LaOS(110) grown on CaAgP(0001) by r2SCAN+rVV10 with HSE06 band edges => valence band step from CaAgP to LaOS -1.24 eV, conduction band step from CaAgP to LaOS 1.13 eV
AlB2-type TaB2 (P6/mmm) by DFT-LDA => electronic DOS in a window of about ±0.4 eV centered on the Fermi energy 0.315 states/eV per atom
triclinic Ag2 Au1 Cl8 Np1 (P-1) by r2SCAN+rVV10 => valence-band separation Ev1 − Ev2 within the VBM spin channel 0.36 eV
orthorhombic Al1 Cu1 Mg3 Te5 (C222), Ni(Cu) center by r2SCAN+rVV10, against HSE06's band edges => deepest defect energy level (above the VBM or below the CBM, whichever is closer) 0.68 eV, donor CTL below the CB minimum 1.79 eV, acceptor charge transition level referenced to the VBM 1.91 eV, classical capture barrier height in the configuration coordinate diagram 4.14 eV, acceptor-related emission peak energy 1.63 eV
double perovskite Ba2CdWO6 by r2SCAN meta-GGA => ΔE_hull 0.0 meV/atom, cohesion energy 5.66 eV/atom, theoretical density 7.57 g/cm^3, formation enthalpy with spin-orbit coupling -2.636 eV/atom
Ti2PdPtCu2Ga2 (P-4m2) by r2SCAN meta-GGA => intensity reflection coefficient at 450 nm 43 %, intensity reflection coefficient at 550 nm 44 %, intensity reflection coefficient at 633 nm 47 %, intensity reflection coefficient at 650 nm 48 %
cubic C1 Ru3 Zr1 (Pm-3m) by r2SCAN with spin–orbit coupling (remark: The undoped crystal's own electrons and holes change the coefficient by 10 μV/K or more up to 10²¹ per cm³ at 300 K, up to 10²¹ at 600 K and up to 10²¹ at 900 K, and the second set's often at heavier doping and lower temperature too. Those values hang on the overlap, and on giving electrons and holes the same relaxation time. r2SCAN can close a real gap. HSE06 gives these bands no gap) => S (undoped, τ ∝ 1/DOS, 300 K) 2 uV/K, S (undoped, τ ∝ 1/DOS, 600 K) 4 uV/K, S (undoped, τ ∝ 1/DOS, 900 K) 6 uV/K
monoclinic Ba1 Rh2 Si2 (P2_1/c), (110)-oriented surface, terminated by Ba over BaSi by r2SCAN meta-GGA => change in distance of the outermost Ba atoms from the slab midplane on relaxation 0.05 Å
tetragonal Ca2 Pd1 Pt4 Sn3 (P-4m2) by r2SCAN meta-GGA => electron occupation of the 4d subshell per palladium atom 9.4, mean energy of the filled palladium 4d states measured from the Fermi level -2.74 eV, electron occupation of the 5d subshell per platinum atom 9.2, mean energy of the filled platinum 5d states measured from the Fermi level -3.48 eV, electron occupation of the 5s subshell per tin atom 1.5, mean energy of the filled tin 5s states measured from the Fermi level -7.99 eV
cubic Co2 Te4 Zn1 (Fd-3m) by r2SCAN meta-GGA => volume per atom 23 Å3/atom
Ge2SiO6 (C2/c), interstitial H, in the growth that favours it most by r2SCAN with HSE06 band edges => defect formation energy E^f for a mid-gap Fermi level 0.66 eV
AgAuAl2S4 (I-4) by r2SCAN meta-GGA (remark: doubtful) => directional harmonic mean hole mass ⟨1/mh*⟩⁻¹ 0.943 m_e